Calculated properties

a-Ta₃P by r2SCAN (remark: a learned potential made the glass) -> density 14.101 g/cm³, mean coordination 11.917, mean bond length 2.889 Å, formation energy -0.373 eV/atom
melilite-type Ba₂ZnGe₂O₇, Al-on-Ge substitution (Al(Ge)) by r2SCAN with HSE06 band edges -> transition level above valence band (0/-1) 1.66 eV, transition level below conduction band (0/-1) 3.38 eV
monoclinic Ti₂O₃F₂ (C2/c), temperature: 300, carriers: holes, doping: 19 by r2SCAN -> longitudinal modulus, as AMSET was given it 216 GPa
tetragonal SrHfO₃, Ce-on-Sr substitution (Ce(Sr)) by r2SCAN with HSE06 band edges (remark: The perfect crystal gains by a distortion that a defect or a carrier set off in another calculation, so it is probably unstable at 0 K, and these numbers are for the undistorted form) -> zero phonon line (electron capture at charge +2) 3.47 eV, relaxation energy (electron capture at charge +2) 0.89 eV, mean phonon energy (electron capture at charge +2) 63 meV, classical barrier to nonradiative capture (electron capture at charge +2) 1.88 eV, emission peak if radiative (electron capture at charge +2) 2.58 eV, emission width at 300 K (electron capture at charge +2) 0.61 eV
hexagonal BaPtO₃ (P6₃mc) by r2SCAN (remark: signs depend on the cell's orientation) -> electrons' part of the Pockels coefficient (r33) 0.35 pm/V, electrons' part of the Pockels coefficient (r13) 0.40 pm/V, electrons' part of the Pockels coefficient (r51) 0.25 pm/V
F-43m CdS(110) on Fd-3m ZnAl2O4(110) by r2SCAN+rVV10 with HSE06 band edges -> valence offset (film less substrate) 1.54 eV, conduction offset (film less substrate) -2.39 eV
orthorhombic Cu₂CdSiTe₂S₂ (Fmm2), H at an interstitial site (Hᵢ) by r2SCAN with HSE06 band edges -> transition level above valence band (+1/-1) 0.56 eV, transition level below conduction band (+1/-1) 0.60 eV
FeCo2B (Pnma), (100) surface, ending in Fe over B by r2SCAN -> surface energy 2.78 J/m2